Calculated properties

AgCuZnSiTe4 [I-4, no. 82] by r²SCAN => crystal density 5.70 g cm⁻³, E_hull (compound itself excluded from the hull) 26 meV atom⁻¹, cohesive energy 2.96 eV per atom
Zn15CrHf16O48 [P1, no. 1] by r²SCAN => bulk modulus K 198 GPa